[ensemble Monte Carlo (on r²SCAN's valleys corrected by HSE06, with an input set by hand)] CaGa2Sb2O7 in #155, bands: hse06, direction: fastest, kelvin: 300, field: 20, length: 50, deformation: 0.5 (remark: with an input chosen by hand, with couplings borrowed from higher states, still rising where the simulation ends): electron vd,max = 0.72 10⁷ cm/s